Calculated properties

Crystal & Symmetry & Functional & Result \\
\hline
GeSi₁₃ & R3 & PET-OMAD-S (machine-learned potential) & volume of the conventional unit cell (hexagonal axes, Z = 3) 848.4 Å³ \\
Mo₂SSe₃ & P6̄m2 & PBE+D3(BJ) & unit cell volume 229.2 Å³; number of formula units Z 2 \\